DFT results

r²SCAN+U run on Tl4PaU3O12 [Im-3m] finished: V/N = 16.4 Å³/atom
r²SCAN run on Cu2NpO4 [C2/m, #12] finished: Cu atomic magnetic moment μ(Cu) = -0.14 μB, Np atomic magnetic moment μ(Np) = 1.26 μB
r²SCAN+rVV10 run on Ba2YAlS5 [Cmc21, #36] finished: average electron effective mass = 0.50 m₀
r²SCAN+rVV10 run on Au2HgSiSe2Te2 [Fmm2, #42] (remark: doubtful: it includes the strain energy of another functional's geometry) finished: ΔEf = -0.08 eV/atom
r²SCAN+U run on KMn(PO4)2 [P-1] finished: Mn atomic magnetic moment μ(Mn) = 2.60 μB
r²SCAN+rVV10 run on RbMnPaS3 [Cmcm] finished: average QTAIM charge of Rb = 0.83 e, average QTAIM charge of Mn = 0.90 e, average QTAIM charge of Pa = 2.06 e, average QTAIM charge of S = -1.26 e
HSE06 run on LiAgCdGeSe3Te [P1] finished: calculated density = 5.108 g cm⁻³, average distance from each atom to its closest neighbor = 2.493 Å, average distance from Li to its 4 nearest neighbors = 2.584 Å, average distance from Ag to its 4 nearest neighbors = 2.686 Å
HSE06 run on Mg3P2 [Ia-3], Sc on Mg's site (remark: further charges may be stable) finished: (0/+) donor level above the valence band = 2.20 eV, (0/+) donor level below the conduction band = 0.04 eV
GFN1-xTB (tight binding) run on Ge5C [Imm2, #44] finished: density of states within about 0.4 eV of the Fermi energy = 0.068 states/eV per atom, maximum zone-centre vibrational frequency of the computational cell = 483.3 cm⁻¹
PBEsol on HSE06 bands with spin–orbit coupling run on ferroelectric lithium tantalate [R3c, #161], n-type carriers finished: μ_drift (∥ a, 300 K) = 7.7 cm2/V·s, drift mobility along the c axis at 300 K = 18 cm2/V·s
r²SCAN+rVV10 run on Al2HfSe5 [Pnma, #62] finished: calculated density = 5.06 g cm⁻³, energy relative to the most stable decomposition products = 56 meV/atom, cohesive energy (E_coh) = 4.61 eV/atom
r²SCAN run on BaGa(BO3)F2 [P63/m, #176], at 300 K finished: cubic-to-harmonic force ratio in percent at classical thermal displacements = 16, percentage share of four-phonon interactions in the scattering of heat-conducting phonons = 11, 100 × κC/(κP + κC) = 10
r²SCAN run on Y6ZnGe2S14 [P3, #143] finished: Vzz at the Zn nucleus = 0.73 ×10²¹ V/m², asymmetry parameter of the electric field gradient at Zn = 0.00, magnitude of CQ(Zn) = 2.16 MHz, highest ν_NQR(Zn) = 0.648 MHz
r²SCAN+rVV10 run on Gd6NiCl10 [P-1, #2] finished: Vzz at the Ni nucleus = 1.80 ×10²¹ V/m², asymmetry parameter of the electric field gradient at Ni = 0.38, magnitude of CQ(Ni) = 7.06 MHz, highest ν_NQR(Ni) = 3.62 MHz
PBEsol run on Sc2ZrZn [P4mm, #99] finished: ΔEf = -0.14 eV/atom
HSE06 run on Na2HgF6 [Pnnm] finished: calculated energy band gap = 2.60 eV